DFT results

## pyrite-type MgF$_{2}$
r²SCAN shifted to the HSE06 gap results
RI (long-wavelength limit): 1.40
ε$_{∞}$: 1.97
index of refraction n for 589 nm light: 1.41
Abbe number: 130
direct absorption edge (α = 1 μm⁻¹): 9.40 eV
computed offset of the absorption onset above the band gap: 0.01 eV
experiment: MgF2 (P42/mnm): refractive index 1.378 (293 K); MgF2 (rutile, P42/mnm): electronic permittivity 1.91

## hexagonal Ni$_{3}$Au$_{2}$Bi [P$\bar{6}$m2]
HISS results
lowest q = 0 optical phonon frequency ν$_{opt}$ (minus sign if imaginary): 29.75 cm^-1